Compound  Symmetry  Case  Theory  Remark  Result
monoclinic HfO<sub>2</sub>  P2<sub>1</sub>/c  As<sub>Hf</sub>  the study of a defect in HSE06 (with r2SCAN's lattice and size correction)  -  depth of the defect donor level from the conduction band edge (HSE06 hybrid functional) 3.50 eV; HSE06 acceptor ionisation energy of the defect, measured from the top of the valence band 2.22 eV; deepest defect level from the nearest band edge (HSE06) 2.22 eV
chalcopyrite MgSiP2  I-42d  -  diffusion Monte Carlo on cohesion (with LDA's fixed nodes)  -  DMC atomization energy per atom 3.78 eV atom⁻¹
GaPSeS3  P1  point defect Mg(Ga), in the growth that favours it most  r2SCAN with HSE06 band edges  further charges may be stable  E<sub>form</sub> (E<sub>F</sub> at midgap) 0.63 eV
trigonal As<sub>2</sub>K<sub>5</sub>Rb  P3m1  -  r2SCAN+rVV10  -  Pugh ratio (K/G) 1.99; longitudinal sound velocity v<sub>L</sub> 3.25 km/s; speed of sound (transverse waves) 1.78 km/s; Debye velocity 1.99 km/s; characteristic Debye temperature Θ 177 K; minimal lattice thermal conductivity (k<sub>min</sub>) 0.34 W/(m K)
Na2Cl3F6  C2/c  -  HSE06  -  theoretical direct band gap 0.36 eV
monoclinic KO<sub>12</sub>P<sub>4</sub>Rh  C2/m  -  r2SCAN shifted to the HSE06 gap  -  principal refractive index at 589 nm (34° from a) 1.60; n (E ∥ b, λ = 589 nm) 1.60; 589 nm refractive index for polarization 22° off the c-axis 1.67
monoclinic Br<sub>8</sub>Y<sub>5</sub>  C2/m  -  r2SCAN+rVV10  -  unscreened Drude plasma energy 1.29 eV; smallest eigenvalue of the unscreened plasma frequency tensor 0.30 eV; lowest plasmon energy 0.78 eV; extent of the optically clear region above the plasmon energy 0.34 eV; percentage of solar radiation absorbed by an opaque slab 77 %; daylight transmittance of a 10 nm film 64 %
triclinic Be<sub>2</sub>Li<sub>2</sub>S<sub>5</sub>Si  P1  -  HSE06  -  mean atomic volume 16.9 Å^3/atom
tetragonal Mg<sub>2</sub>Pt<sub>9</sub>Sn  P4/mmm  -  r²SCAN  -  real part of the dielectric constant at a wavelength of 633 nm 2.0; ε<sub>2</sub> at 633 nm 35
tetragonal BiMoNaO<sub>8</sub>W  I-4  -  r²SCAN  -  electron band mass 2.40 m_0
monoclinic Au<sub>2</sub>SbSe  Cm  -  r²SCAN  -  Fermi-level DOS including spin-orbit effects 0.26 per eV per atom
rhombohedral InSiTe  R-3m  -  r2SCAN+rVV10  -  C<sub>11</sub> 85.4 GPa; C<sub>12</sub> 23.5 GPa; C<sub>13</sub> 11.0 GPa; C<sub>33</sub> 42.7 GPa; C<sub>44</sub> 13.2 GPa; C<sub>14</sub> -1.2 GPa